| Formula | Space group | Theory | Mean hole mass in HSE06 [mₑ] |
|---|---|---|---|
| Cd2ZnS3 | Cc, #9 | HSE06 with spin-orbit coupling where it matters, averaged at 300 K, over all directions | 0.94 |